First-principles data

Mo2AuSe4 (Fd-3m) by DFT (r2SCAN) (remark: not the ground state) => unit cell volume (56 atoms) 1295 Å³